Q: What does r²SCAN+rVV10 shifted to the HSE06 gap give for the cesium lithium cerium chloride Cs3Li2CeCl9 in P-3m1, #164?
A: The theoretical absorption threshold measured from the band-gap energy is 0.24 eV, the direct-transition absorption onset at α = 10 × 10⁴ cm⁻¹ is 3.24 eV, the α$_{direct}$ at λ = 589 nm is 0.00 per μm and the ideal solar cell efficiency η (thickness L = 0.5 μm, direct absorption) is 9.6 %.

Q: What does r²SCAN+U shifted to the HSE06 gap give for monoclinic Cu$_3$O$_4$Ti in P2/m, monoclinic?
A: The theoretical absorption threshold measured from the band-gap energy is 0.05 eV, the direct-transition absorption onset at α = 10 × 10⁴ cm⁻¹ is 2.36 eV, the α$_{direct}$ at λ = 589 nm is 0.00 per μm and the ideal solar cell efficiency η (thickness L = 0.5 μm, direct absorption) is 18.9 %.

Q: What does r²SCAN shifted to the HSE06 gap give for orthorhombic terbium sesquiselenide (Tb$_2$Se$_3$) in Pnma, orthorhombic (remark: 4f levels left out)?
A: The theoretical absorption threshold measured from the band-gap energy is 0.71 eV, the direct-transition absorption onset at α = 10 × 10⁴ cm⁻¹ is 2.31 eV, the α$_{direct}$ at λ = 589 nm is 6.0 per μm and the ideal solar cell efficiency η (thickness L = 0.5 μm, direct absorption) is 15.3 %.

Task: estimate the r²SCAN shifted to the HSE06 gap result for rhombohedral N$_3$PrW in R3c, rhombohedral (remark: 4f levels left out).
Answer: theoretical absorption threshold measured from the band-gap energy 0.22 eV, direct-transition absorption onset at α = 10 × 10⁴ cm⁻¹ 2.77 eV, α$_{direct}$ at λ = 589 nm 0.00 per μm and ideal solar cell efficiency η (thickness L = 0.5 μm, direct absorption) 12.9 %

Task: estimate the r²SCAN+rVV10 shifted to the HSE06 gap result for monoclinic Ca$_2$GeSe$_4$Sn in P2/m, monoclinic.
Answer: theoretical absorption threshold measured from the band-gap energy 0.49 eV, direct-transition absorption onset at α = 10 × 10⁴ cm⁻¹ 2.58 eV, α$_{direct}$ at λ = 589 nm 2.0 per μm and ideal solar cell efficiency η (thickness L = 0.5 μm, direct absorption) 20.2 %

Task: estimate the r²SCAN+U+rVV10 shifted to the HSE06 gap result for triclinic Br$_6$InNa$_2$V in P1, triclinic.
Answer: theoretical absorption threshold measured from the band-gap energy 0.00 eV, direct-transition absorption onset at α = 10 × 10⁴ cm⁻¹ 1.50 eV, α$_{direct}$ at λ = 589 nm 0.088 per μm and ideal solar cell efficiency η (thickness L = 0.5 μm, direct absorption) 24.2 %

Q: What does r²SCAN+rVV10 shifted to the HSE06 gap give for monoclinic FeRbSe$_2$ in C2/c, monoclinic?
A: The theoretical absorption threshold measured from the band-gap energy is 0.25 eV, the direct-transition absorption onset at α = 10 × 10⁴ cm⁻¹ is 2.69 eV, the α$_{direct}$ at λ = 589 nm is 0.00 per μm and the ideal solar cell efficiency η (thickness L = 0.5 μm, direct absorption) is 13.9 %.

Task: estimate the r²SCAN shifted to the HSE06 gap result for monoclinic CdGeO$_5$Pb in C2/c, monoclinic.
Answer: theoretical absorption threshold measured from the band-gap energy 0.40 eV, direct-transition absorption onset at α = 10 × 10⁴ cm⁻¹ 3.60 eV, α$_{direct}$ at λ = 589 nm 0.00 per μm and ideal solar cell efficiency η (thickness L = 0.5 μm, direct absorption) 7.8 %

Task: estimate the r²SCAN+U+rVV10 shifted to the HSE06 gap result for triclinic AcCl$_8$MnTl$_2$ in P$\bar{1}$, triclinic.
Answer: theoretical absorption threshold measured from the band-gap energy 0.16 eV, direct-transition absorption onset at α = 10 × 10⁴ cm⁻¹ 2.98 eV, α$_{direct}$ at λ = 589 nm 2.5 per μm and ideal solar cell efficiency η (thickness L = 0.5 μm, direct absorption) 22.3 %

Q: What does r²SCAN+rVV10 shifted to the HSE06 gap give for Ba2Hf3Se8 in C2/m?
A: The theoretical absorption threshold measured from the band-gap energy is 0.09 eV, the direct-transition absorption onset at α = 10 × 10⁴ cm⁻¹ is 2.81 eV, the α$_{direct}$ at λ = 589 nm is 0.39 per μm and the ideal solar cell efficiency η (thickness L = 0.5 μm, direct absorption) is 18.7 %.

Q: What does r²SCAN+U shifted to the HSE06 gap give for triclinic Mn$_2$O$_{24}$P$_6$V$_3$W in P1, triclinic?
A: The theoretical absorption threshold measured from the band-gap energy is 0.01 eV, the direct-transition absorption onset at α = 10 × 10⁴ cm⁻¹ is 4.49 eV, the α$_{direct}$ at λ = 589 nm is 0.00 per μm and the ideal solar cell efficiency η (thickness L = 0.5 μm, direct absorption) is 14.5 %.

Q: What does r²SCAN+rVV10 shifted to the HSE06 gap give for orthorhombic Br$_3$ClRb$_2$Sn in Immm, orthorhombic?
A: The theoretical absorption threshold measured from the band-gap energy is 0.00 eV, the α$_{direct}$ at λ = 589 nm is 10 per μm and the ideal solar cell efficiency η (thickness L = 0.5 μm, direct absorption) is 30.9 %.

Q: What does r²SCAN shifted to the HSE06 gap give for monoclinic Ca$_2$NPZn in P2$_1$/m, monoclinic?
A: The theoretical absorption threshold measured from the band-gap energy is 0.73 eV, the direct-transition absorption onset at α = 10 × 10⁴ cm⁻¹ is 3.04 eV, the α$_{direct}$ at λ = 589 nm is 0.00 per μm and the ideal solar cell efficiency η (thickness L = 0.5 μm, direct absorption) is 9.6 %.

Q: What does r²SCAN shifted to the HSE06 gap + SOC give for rhombohedral Bi$_2$Pb$_3$Se$_6$ in R$\bar{3}$m, rhombohedral?
A: The theoretical absorption threshold measured from the band-gap energy is 0.12 eV, the direct-transition absorption onset at α = 10 × 10⁴ cm⁻¹ is 1.06 eV, the α$_{direct}$ at λ = 589 nm is 44 per μm and the ideal solar cell efficiency η (thickness L = 0.5 μm, direct absorption) is 5.4 %.

Task: estimate the r²SCAN+rVV10 shifted to the HSE06 gap result for monoclinic Ba$_2$CaSrTe$_4$ in P2/m, monoclinic.
Answer: theoretical absorption threshold measured from the band-gap energy 0.62 eV, direct-transition absorption onset at α = 10 × 10⁴ cm⁻¹ 3.02 eV, α$_{direct}$ at λ = 589 nm 0.00 per μm and ideal solar cell efficiency η (thickness L = 0.5 μm, direct absorption) 5.1 %

Task: estimate the r²SCAN+rVV10 shifted to the HSE06 gap result for monoclinic DyS$_4$TbTl$_2$ in P2/m, monoclinic (remark: 4f levels left out).
Answer: theoretical absorption threshold measured from the band-gap energy 1.17 eV, direct-transition absorption onset at α = 10 × 10⁴ cm⁻¹ 3.73 eV, α$_{direct}$ at λ = 589 nm 0.00 per μm and ideal solar cell efficiency η (thickness L = 0.5 μm, direct absorption) 1.6 %